- ordered MgSe0.5S0.5 (P3m1), manganese substitutional on magnesium (Mn_Mg), site 1b at 1/3 2/3 0.48: HSE (+1/0) charge transition level above the VBM 0.17 eV, (+1/0) charge transition level below the CBM 3.69 eV